1. Ga2Te3 (P4_2/mnm, no. 136): r2SCAN with spin-orbit coupling valence-band-edge spin splitting calculated with r²SCAN 0.000 meV, VBM k-linear spin-splitting strength (r2SCAN+SOC) 0.00 eV Å, Rashba contribution to the spin texture at the valence band edge (r2SCAN) 0.00 %, r²SCAN spin-splitting energy ΔE at the CBM 0.000 meV, coefficient of the k-linear term in the conduction-band-edge spin splitting calculated with r2SCAN 0.00 eV Å